When iron cobalt silicide (Fe3Co4Si) (I41/amd) is calculated with MACE-MPA-0 (machine-learned potential), the cell volume is 362.1 Å³, the number of atoms in the cell is 32 and the volume per atom is 11.32 Å³. We ran r2SCAN meta-GGA on manganese chromium vanadium selenide (MnCr2VSe6) (R-3) and found that its unit cell volume (hexagonal axes, Z = 3) is 629.7 Å³. When calcium hafnium oxide (CaHf15O31) (P1) is calculated with r2SCAN meta-GGA, the cell volume is 540.0 Å³ and the number of atoms in the cell is 47. We ran r²SCAN+rVV10 on Na12LiTl6 intermetallic (R-3) and found that its unit cell volume (hexagonal axes, 57 atoms) is 1601 Å³. We ran r²SCAN+rVV10 on AuAs2Te2 (R-3m) and found that its cell volume V (hexagonal axes) is 352.5 Å³, its number of formula units Z is 3 and its volume per atom is 23.50 Å³. When MnAu2 intermetallic (I4/mmm) is calculated with DFT (PBEsol), the unit cell volume is 97.30 Å³ and the number of atoms in the cell is 6. We ran PET-OMat-S (machine-learned potential) on Mo3Ag intermetallic (Pm-3m) and found that its unit cell volume (Z = 1) is 63.61 Å³. When MoRu3Al2 intermetallic (P4/mmm) is calculated with HSE06 hybrid DFT, the cell volume V (6 atoms) is 81.61 Å³. When Sc3Ag2Zn (P4/mmm) is calculated with MACE-MPA-0 (machine-learned potential), the volume of the unit cell is 119.3 Å³ and the number of atoms in the cell is 6. We ran r2SCAN meta-GGA on silver titanium chloride (Ag3TiCl6) (P-31c) and found that its conventional cell volume (20 atoms) is 470.8 Å³. When InBAlN3 (P3m1) is calculated with DFT (PBEsol), the cell volume (12 atoms) is 125.8 Å³ and the volume per atom is 10.48 Å³. We ran r2SCAN meta-GGA on PbDyBi3Si3O13 (P3) and found that its unit cell volume (Z = 2) is 578.8 Å³. When yttrium tantalum fluoride (YTaF8) (P21) is calculated with r²SCAN+rVV10, the cell volume (Z = 2) is 330.0 Å³. When Pt3Cu intermetallic (Pmmm) is calculated with DFT (PBE), the volume of the conventional unit cell is 59.39 Å³, the number of atoms in the cell is 4 and the volume per atom is 14.85 Å³. We ran rVV10 on W2S3Se (Pm) and found that its conventional cell volume is 115.9 Å³ and its number of atoms in the cell is 6. We ran optB88-vdW on AlN (F-43m) and found that its cell volume V is 86.03 Å³ and its number of formula units Z is 4. When cadmium lead tin sulfide (Cd2Pb3SnS6) (P3m1) is calculated with r²SCANh, the unit-cell volume is 287.6 Å³ and the number of formula units Z is 1. We ran r²SCAN+D4 on (POBr3)(Br2)3 (P63) and found that its cell volume V is 744.0 Å³ and its number of formula units Z is 2. When Sc3RuAg2 (P4/mmm) is calculated with HSE06 hybrid DFT, the unit cell volume (6 atoms) is 113.2 Å³. We ran optB86b-vdW on Ca3Cu2S2F4 (I4/mmm) and found that its unit-cell volume (Z = 2) is 319.4 Å³. When KCdAsO4 (R-3) is calculated with r2SCAN meta-GGA, the unit-cell volume (hexagonal axes, Z = 6) is 715.7 Å³. We ran r²SCAN+SOC on hafnium gallium arsenide (HfGaAs) (P4/nmm) and found that its volume of the conventional unit cell is 112.1 Å³ and its number of atoms in the cell is 6. When SnTi2O6 (C222) is calculated with DFT (PBE), the cell volume V (Z = 2) is 385.1 Å³. We ran HSE06 hybrid DFT on CoPd3 intermetallic (I4/mmm) and found that its unit-cell volume (Z = 2) is 118.0 Å³. When chalcopyrite copper aluminum diselenide is calculated with r2SCAN meta-GGA, the volume of the unit cell is 345.0 Å³ and the number of atoms in the cell is 16. We ran r2SCAN meta-GGA on LaPdCu4 intermetallic (F-43m) and found that its volume of the unit cell is 368.9 Å³ and its number of atoms in the cell is 24. We ran DFT-LDA on Hf2GeSiO8 (I-4) and found that its volume of the conventional unit cell (24 atoms) is 234.2 Å³. When tantalum hafnium carbide (Ta3HfC4) (P4/mmm) is calculated with DFT (PBEsol), the volume of the unit cell (8 atoms) is 89.85 Å³. We ran r²SCAN+D3(BJ) on silicon phosphide (SiP) (R3m) and found that its unit cell volume (hexagonal axes) is 243.0 Å³ and its number of atoms in the cell is 12. When Ag4H3F (I4/mmm) is calculated with r2SCAN meta-GGA, the unit cell volume (16 atoms) is 195.0 Å³. When CsCl-type lanthanum antimonide (Pm-3m) is calculated with r2SCAN meta-GGA, the unit cell volume (Z = 1) is 62.67 Å³. We ran r²SCAN+U on clinopyroxene MgFeSi2O6 (C2/c) and found that its conventional cell volume (Z = 4) is 421.2 Å³ and its volume per atom is 10.53 Å³.